Simulation summary

CaNiRhGe2 (I-4m2)
functional: DFT-r2SCAN
minimum Ni–Ge interatomic distance: 2.41 Å
minimum Rh–Ge interatomic distance: 2.41 Å
minimum Ca–Ge interatomic distance: 3.15 Å

Pr2Cu2O5 (Pbam)
functional: r2SCAN+U
formation enthalpy: -2.38 eV/atom

BaGaPaO5 (C2/c)
functional: DFT-r2SCAN
m_e* (DOS): 22 m0
effective density of states at the conduction band edge at room temperature: 2.5e+21 per cm³
splitting between the lowest and second-lowest conduction bands: 0.00 eV
m_h: 2.4 m0
hole density-of-states effective mass: 3.8 m0
VB effective density of states at room temperature: 1.9e+20 per cm³

α-Al2O3 (R-3c), defect pair of an aluminum vacancy and a nitrogen-for-oxygen substitution (V_Al–N_O)
functional: PBE0
remark: N_O–v_Al(+1) can rearrange into a lower defect; N_O–v_Al can rearrange into a lower defect
E(+/0) - E_VBM: 2.67 eV

largely disordered Sr3Pt on amorphous HfO2, with 2 interfacial O atoms per nm²
functional: DFT-r2SCAN
remark: a learned potential made the glass
Φ_m of the separated electrode: 2.890 eV
work of separation with slabs frozen at the interface geometry: 2.969 J/m^2

CaIn2As (Amm2)
functional: r2SCAN+rVV10
real part of the dielectric function at 633 nm: 2.2
absorptive part ε_2 of the complex permittivity for 633 nm light: 16

In2Se3-tet on Bi2Se3
functional: r2SCAN+rVV10 with HSE06 band edges
remark: unreliable, as it has next to no gap
CBO (In2Se3-tet − Bi2Se3): 1.42 eV

CuZn2F8 (P-1)
functional: r2SCAN+rVV10
hole mass 21° off the bc-plane normal: 2.5 m0
hole mass along an axis tilted 5° from [101]: 7.3 m0
hole effective mass at 2° from the normal to the ac plane: 45 m0